With r²SCAN, we obtain for TlY (space group P4/mmm, #123) a crystal density of 9.06 g/cm3, an energy relative to competing phases of 26 meV per atom, an atomization energy per atom of 3.57 eV atom⁻¹ and a DOS at E<sub>F</sub> of 0.52 per eV per atom. With the study of a defect (r²SCAN, against HSE06's band edges), we obtain for Tl<sub>Pb</sub> in Nb<sub>2</sub>O<sub>13</sub>Pb<sub>3</sub>Ta<sub>2</sub> (space group Pmma, #51) an E<sub>f</sub>(defect) at E<sub>F</sub> = (E<sub>V</sub> + E<sub>C</sub>)/2 for the most favorable chemical potentials of -0.03 eV and a classical capture barrier of 0.31 eV. Calculations on In<sub>2</sub>SSe (space group R3m, #160) with PBE0@PBE yield a calculated band gap E<sub>g</sub> of 1.71 eV. Calculations on Br<sub>4</sub>Li<sub>3</sub>Na (space group Pm-3m, #221) with GGA-PBEsol yield a crystal density of 3.489 g/cm3, a nearest-neighbor distance averaged over all atoms of 2.786 Å, a unit-cell edge length a of 5.572 Å, an avg. distance from Na to its 6 NNs of 2.786 Å and an avg. distance from Li to its 6 NNs of 2.786 Å.